- ZnPd(NH3)4(C2O4)2·4H2O (I222): r2SCAN+rVV10 mean electron mass 11.00 m_e
- YAgSeTe (R-3m, No. 166), at the lattice parameters of LaAgSeTe: GAM mean electron mass 0.66 m_e
- NaLiMgTe2 (P3m1, No. 156): vdW-DF2 mean electron mass 0.18 m_e
- Cs2ZnO2 (P21/c): r²SCAN mean electron mass 0.42 m_e
- NaPb2LaBr8 (P2/m, No. 10): r2SCAN+rVV10 mean electron mass 2.40 m_e
- orthorhombic FeS2, +2.4% strain along the [010] axis, no transverse cell relaxation: TPSS mean electron mass 1.58 m_e
- LiSr2AgAs2 (P-6m2, No. 187): HSE06 mean electron mass 0.08 m_e
- C11H12ClN3O (P-1, No. 2): r2SCAN+rVV10 mean electron mass 3.30 m_e
- NaNp2F9 (Pnma, No. 62): r²SCAN mean electron mass 16.00 m_e
- Cd3ZnS3Se (Amm2): TASK mean electron mass 0.20 m_e
- Ba2PBr (R-3m, No. 166): GGA-PBEsol mean electron mass 0.44 m_e
- Ac4NiAl3O12 (I4/mmm, No. 139): r2SCAN+U mean electron mass 6.30 m_e
- NdAgP4O12 (P2_1/c, No. 14): r²SCAN mean electron mass 0.63 m_e
- LaGaO3 (P4/mbm, No. 127): r²SCAN mean electron mass 0.63 m_e
- KLa2NbO6 (C2/m): r²SCAN mean electron mass 2.80 m_e
- NH4SCN (P2_1/c, No. 14): r2SCAN+rVV10 mean electron mass 1.20 m_e
- Ca4OCl6 (P6_3mc, No. 186): r²SCAN mean electron mass 3.00 m_e
- ScInGaCoO6 (R3): r2SCAN+rVV10 (remark: doubtful) mean electron mass 2.58 m_e
- C16H8BrClF3NO (P-1, No. 2): r2SCAN+rVV10 mean electron mass 11.00 m_e
- C7H4Cl2O (P2_1, No. 4): HISS mean electron mass 3.34 m_e
- CsI2F (P4/mmm, No. 123): GGA-PBEsol mean electron mass 0.29 m_e
- SnPt3O8 (C2/m, No. 12): LDA mean electron mass 1.47 m_e
- C10H8ClN3O4 (P2_1, No. 4): r2SCAN+rVV10 mean electron mass 7.40 m_e
- CaGaSiH (P3m1): r²SCAN mean electron mass 0.28 m_e
- Zr4ON3F5 (P2_1/c, No. 14): r²SCAN mean electron mass 1.10 m_e
- wurtzite CdS (P6_3mc, No. 186): r2SCAN+rVV10 mean electron mass 0.17 m_e; vs measured: electron mass = 0.21 m_e (average weighted mass)
- C16H14O4S2 (P-1, No. 2): r2SCAN+rVV10 mean electron mass 23.00 m_e
- SrTe (P6_3/mmc, No. 194): r2SCAN+rVV10 mean electron mass 0.41 m_e
- C4H4O5N (P-1, No. 2): r2SCAN+rVV10 mean electron mass 13.00 m_e
- Ba2ZnO2Br2 (C2/m, No. 12): r²SCAN mean electron mass 0.41 m_e
- AgAlP2SeS5 (P1, No. 1): r2SCAN+D3(BJ) mean electron mass 0.39 m_e
- Ga4TeSeS2, sheet, uniaxial strain of -1.5% parallel to the shortest primitive vector: GGA-PBEsol (remark: doubtful) mean electron mass 0.33 m_e